Computed values

Li2Sc3Zr5N9 in P2/m was studied in DFT-r2SCAN, where its formation energy per atom equals -1.87 eV atom⁻¹.

Fe at the Mg position (Fe_Mg) in CuMgVO4 in Cmcm was studied in DFT-HSE06, where its charge-state transition level (+/0) referenced to the VBM equals 0.70 eV, its charge-state transition level (+/0) under the CBM equals 1.94 eV, its charge-state transition level (0/−) referenced to the VBM equals 2.32 eV and its charge-state transition level (0/−) under the CBM equals 0.32 eV.

LiScC in F-43m (uniaxial strain ∥ [111]: -1%) was studied in DFT-PBEsol, where its lowest Γ-point phonon frequency excluding acoustic modes (imaginary reported as negative) equals 465.1 1/cm.

Within DFT-r2SCAN, SrLa2O2(O2)2 in C2/m is found to have a crystallographic density Dx of 5.79 g cm⁻³, an energy above the lowest-energy combination of other phases of 49 meV/atom and a cohesive energy Ec of 5.71 eV atom⁻¹.

Sr2HfTa3O7(001) surface in I4mm was studied in DFT-r2SCAN, where its surface energy γ equals 0.91 J/m^2.

Ru at the Ta position (Ru_Ta) in Ba4Ta2O9 in P6_3/m (sublattice concentration 1/4) was studied in DFT-PBEsol, where its net magnetic moment of the simulation cell (spin only) equals 3 μB and its maximum atom-resolved spin moment equals 1.513 μB.

Within DFT-r2SCAN, the (211) surface of tetragonal Fe2B in I4/mcm is found to have a r2SCAN-calculated fluorine adsorption energy ΔE_F of -1.001 eV.

Within DFT-r2SCAN, Sc4ZrIn3 in I4/mmm is found to have a bulk modulus B0 of 75 GPa.

Within r2SCAN+U, Ni2FeF7 in P21/c is found to have a magnetic moment per atom of 0.00 Bohr magnetons per atom.

Within r2SCAN+rVV10, Fm-3m ScAs(100) on Pbcn CaNb2O6(100) (remark: this method failed a lab check: work of separation) is found to have a work of separation of 0.48 J/m^2.

Cu2MoBr6 in R-3 was studied in DFT (LDA) (remark: doubtful: it includes the strain energy of another functional's geometry), where its formation energy per atom equals -0.62 eV atom⁻¹.

Within DFT-r2SCAN, Rb6MgCl8 in Fm-3m is found to have a bulk modulus B0 of 17 GPa.

HfPtSi in F-43m was studied in DFT-r2SCAN, where its energy above the convex hull equals 54 meV/atom, its cohesive energy Ec equals 6.68 eV atom⁻¹, its crystallographic density Dx equals 11.92 g cm⁻³ and its formation energy per atom including spin-orbit coupling equals -1.116 eV atom⁻¹.

Within DFT-r2SCAN, SrMgAg4Sn2 in R-3m is found to have an unscreened free-carrier plasma energy ħω_p of 4.63 eV, a minimum unscreened plasma energy over polarizations of 3.25 eV, an energy of the lowest-lying plasmon of 10.80 eV, a negative of the ratio of the real to the imaginary part of the permittivity at 633 nm of 0.06, a solar absorptivity of the opaque material of 39 % and a luminous transmittance T_lum for a 10 nm thin film of 22 %.

Within DFT-r2SCAN, ScZr3F15 in R-3c (at 600 kelvin) is found to have an a-axis lattice thermal conductivity of a single 100 nm grain of 1.8 W/m·K, a b-axis lattice thermal conductivity of a single 100 nm grain of 1.8 W/m·K and a lattice thermal conductivity along the c axis within a single 100 nm grain of 2.3 W/m·K.

RbCdSbF6 in P312 was studied in r2SCAN+D3(BJ)-ATM (remark: doubtful), where its harmonic average of the effective mass of holes over crystal directions equals 5.694 m0.

Au8Sn(001) surface in I4/mmm (film thickness 8.2 Å) was studied in r2SCAN+SOC, where its theoretical E_gap equals 0.00 eV.

Y3Zn11 in Immm was studied in DFT-r2SCAN, where its PDOS(EF) of yttrium 4d orbitals per eV per atom of Y equals 1.06 and its PDOS(EF) of zinc 3d orbitals per eV per atom of Zn equals 0.010.

non-crystalline Al2O3-HfO2-ZrO2-Y2O3 (19.8 mol% HfO2, 14.9 mol% ZrO2 and 5.8 mol% Y2O3, balance Al2O3) was studied in r2SCAN+rVV10 (remark: a learned potential made the glass; this method failed its lab check; its conductivities tend to be low), where its thermal conductivity (Allen-Feldman, 300 K) equals 1.11 W/m·K and its thermal diffusivity a (T = 300 K) equals 0.448 mm²/s.

Nb11W5 in Pm-3m was studied in DFT-r2SCAN, where its volume equals 17.2 Å3/atom.

Within DFT-r2SCAN, Ca2Pd5Au2In in P4/mbm is found to have a L* (CIELAB colour) of 77, a CIELAB a* of -1, a CIE b* of 1 and a colour coordinate C* (CIELAB) of 1.

Within AM05+SOC, Fe3AlSn2 in P6/mmm is found to have an electronic density of states near the Fermi level (within about 0.2 eV) of 0.570 states/eV per atom, a maximum atom-resolved spin moment of 1.725 μB and a largest absolute orbital contribution to an atom's magnetic moment of 0.067 μB.

B on Ge's site next to C on Ge's site in diamond-cubic Ge in Fd-3m was studied in DFT-HSE06 (remark: shallow levels aren't counted), where its charge state with the lowest formation energy at every EF in the gap equals -1 e.

Sr2AgIn4Al3 in P-4m2 was studied in DFT-r2SCAN, where its mean Sr Bader volume equals 21.0 Å^3, its mean Ag Bader volume equals 25.2 Å^3, its mean In Bader volume equals 31.1 Å^3 and its mean Al Bader volume equals 20.1 Å^3.

H in an interstitial position (H_i) in GeAs2O4 in P2_1/c was studied in DD-RSH-CAM (remark: further charges may be stable), where its charge-state transition level (+/−) referenced to the VBM equals 2.64 eV and its charge-state transition level (+/−) under the CBM equals 2.36 eV.

Tb3HfS6 in P2_1/m was studied in r2SCAN+rVV10 (remark: 4f moments left out; the magnetic order is undecided), where its magnetic moment per atom equals 0.04 Bohr magnetons per atom.

LaZrAsO in P4/nmm was studied in DFT-r2SCAN, where its occupation n_4s per As atom equals 1.6, its barycentre of the filled part of the As 4s band referenced to the Fermi energy equals -11.02 eV, its occupation n_4p per As atom equals 3.8, its barycentre of the filled part of the As 4p band referenced to the Fermi energy equals -2.96 eV, its occupation n_2p per O atom equals 4.7 and its barycentre of the filled part of the O 2p band referenced to the Fermi energy equals -4.16 eV.

CH3N5OZn(100) surface in Pbcm (H termination above O, from the bulk band edges) was studied in DFT-HSE06, where its surface electron affinity equals 0.72 eV.

Cs2NbI5Br in I4mm was studied in r2SCAN+rVV10 shifted to the HSE06 gap, where its theoretical absorption threshold measured from the band-gap energy equals 0.74 eV, its direct absorption onset at α = 10 μm⁻¹ equals 2.55 eV, its absorption coefficient at 589 nm from direct transitions equals 1.4 per μm and its ideal solar cell efficiency for a 0.5 μm thick absorber with direct absorption only equals 14.0 %.

Within r2SCAN+rVV10 with HSE06 band edges, a Sr-on-Au antisite defect (Sr_Au) in SrAu2S2 in I4_1/amd (under the most favorable growth conditions for the defect) is found to have an E_form (EF at midgap) of 1.54 eV.

Within r2SCAN+rVV10, RbAg2VCl8 in P-1 is found to have a volume of 24.4 Å3/atom.

Within DFT-r2SCAN, BaAuO2 in C2/m (at 600 K) is found to have a phonon thermal conductivity along the a axis of 2.6 W/m·K, a LTC along the b-axis of 1.3 W/m·K and a phonon thermal conductivity parallel to c of 1.4 W/m·K.